Simulation summary

formula & symmetry & functional & result \\
\hline
Sn$_{2}$GePb & I$\bar{4}$2d & DFT-r2SCAN & cell volume V (Z = 4) 532.8 Å³ \\
Ga$_{5}$BeSiBAs$_{8}$ & P$\bar{4}$2m & DFT-r2SCAN & unit-cell volume (Z = 1) 327.2 Å³ \\
orthorhombic FeDyO$_{3}$ & - & DFT-HSE06 & cell volume 223.6 Å³; number of formula units Z 4 \\
Pd$_{7}$Ca & Fm$\bar{3}$m & DFT-r2SCAN & unit-cell volume (32 atoms) 505.0 Å³; volume per atom 15.78 Å³ \\
TiZrAs$_{2}$ & P6$_{3}$mc & DFT-r2SCAN & conventional cell volume 151.0 Å³; number of formula units Z 2 \\
Ir$_{2}$ScHf & P4$_{2}$/mmc & r2SCAN+SOC & cell volume (16 atoms) 273.5 Å³; volume per atom 17.09 Å³ \\
Bi$_{2}$EuK$_{3}$S$_{6}$ & C2/m & DFT-r2SCAN & unit cell volume 654.8 Å³; number of atoms in the cell 24 \\
V$_{2}$Mg$_{2}$BaO$_{8}$ & I4$_{1}$/acd & r2SCAN+U & conventional cell volume (104 atoms) 1303 Å³ \\
ordered Mo$_{0.4}$W$_{0.6}$ & C2/m & DFT-PBE & unit cell volume 159.2 Å³; number of atoms in the cell 10 \\
VCr3Si8 & P4/mmm & DFT-r2SCAN & unit-cell volume (12 atoms) 142.1 Å³ \\
In$_{3}$S$_{4}$ & Fd$\bar{3}$m & DFT-PBEsol & conventional cell volume 1330 Å³; number of atoms in the cell 56 \\
WCo$_{2}$SiGe & Cmcm & DFT-HSE06 & unit cell volume (20 atoms) 250.3 Å³; volume per atom 12.52 Å³ \\